First-principles data

optB88-vdW run on RhPt2Al3 (space group P4/mmm), (110) surface, 8.2 Å film (remark: doubtful: it includes the strain energy of another functional's geometry) finished: E_surf = 1.45 J/m2
r2SCAN run on Zr2CuP (space group Amm2) finished: density of states at the Fermi level = 0.53 per eV per atom